Calculated properties

1. V3Ti2CN4 in P-6m2, lattice fixed to that of Ti2Nb3CN4: PBEsol+DMFT electronic heat capacity coefficient γ 24.58 mJ/(mol K²)
2. NbAu2Co in P4/mmm, on the lattice of NbIr2Co: PBEsol+DMFT electronic heat capacity coefficient γ 21.984 mJ/(mol K²)
3. BaCoSn3 in I4mm, +3.6% shear strain between [110] and [001]: PBEsol+DMFT electronic heat capacity coefficient γ 7.350 mJ/(mol K²)
4. GaRhZr in P-62m: PBEsol+DMFT electronic heat capacity coefficient γ 5.055 mJ/(mol K²)
5. V3S2 in I4/mmm, pressure: 3 GPa: PBEsol+DMFT electronic heat capacity coefficient γ 9.070 mJ/(mol K²)
6. PdV3 in Cmmm: PBEsol+DMFT electronic heat capacity coefficient γ 13.216 mJ/(mol K²)
7. Co3Si in P63/mmc, ε_[0001] = -2.4%, uniaxial: PBEsol+DMFT electronic heat capacity coefficient γ 18.900 mJ/(mol K²)
8. V4ZrS10 in P-3m1, -3% biaxial strain in the (0001) plane: PBEsol+DMFT electronic heat capacity coefficient γ 42.90 mJ/(mol K²)